DFT results

| formula | space group | theory | volume of the unit cell (Z = 1) [Å³] |
|---|---|---|---|
| triclinic Y₇Mn₈SbTe₈O₄₈ | P1̄ | HSE06 | 892.1 |